Simulation summary

With r²SCAN+rVV10, we obtain for tetragonal La₅ZnTe₄ (#87) a real part of the dielectric function at 633 nm of -0.77 and an ε2 at 633 nm of 5.4.
With r2SCAN, we obtain for trigonal SrZrPt₂Zn₂ (#164) a real part of the dielectric function at 633 nm of -0.72 and an ε2 at 633 nm of 12.
Calculations on La2MgCu2 (P4/mbm) with r2SCAN yield a real part of the dielectric function at 633 nm of -6.9 and an ε2 at 633 nm of 10.
With r2SCAN, we obtain for Li3Si9B36C (R3m) a real part of the dielectric function at 633 nm of 4.8 and an ε2 at 633 nm of 1.9.
Calculations on orthorhombic YRuZn₂ (#62) with r2SCAN yield a real part of the dielectric function at 633 nm of -1.5 and an ε2 at 633 nm of 19.
With r2SCAN, we obtain for tetragonal BiOTeSe₂ (#129) a real part of the dielectric function at 633 nm of 1.5 and an ε2 at 633 nm of 7.4.
Calculations on tetragonal MgBi₂ (#139) with r²SCAN+rVV10 yield a real part of the dielectric function at 633 nm of -6.1 and an ε2 at 633 nm of 13.
Calculations on tetragonal Sc₄CON₂ (#139) with r2SCAN yield a real part of the dielectric function at 633 nm of 8.4 and an ε2 at 633 nm of 6.2.
Calculations on monoclinic Ti₂Nb₃Sn₂ (#12) with r2SCAN yield a real part of the dielectric function at 633 nm of 2.4 and an ε2 at 633 nm of 25.
Calculations on orthorhombic SrNi₄As₂ (#65) with r2SCAN yield a real part of the dielectric function at 633 nm of -4.8 and an ε2 at 633 nm of 15.
Calculations on trigonal HfZrCTe (#164) with r2SCAN yield a real part of the dielectric function at 633 nm of -0.03 and an ε2 at 633 nm of 14.
With r2SCAN, we obtain for SrY2Ir2 (I4/mmm) a real part of the dielectric function at 633 nm of 2.2 and an ε2 at 633 nm of 17.
With r2SCAN, we obtain for monoclinic Ca₃Zr₂NbN₆ (#12) a real part of the dielectric function at 633 nm of 6.2 and an ε2 at 633 nm of 0.46.
With r2SCAN, we obtain for Hf2FePd (P4/mmm) a real part of the dielectric function at 633 nm of -0.63 and an ε2 at 633 nm of 16.
With r2SCAN, we obtain for SrPdGeN (P4/nmm) a real part of the dielectric function at 633 nm of 4.6 and an ε2 at 633 nm of 5.2.
Calculations on rhombohedral ordered Ba₀.₇₅Sr₀.₂₅Pt₂ (#160) with r2SCAN yield a real part of the dielectric function at 633 nm of 2.8 and an ε2 at 633 nm of 30.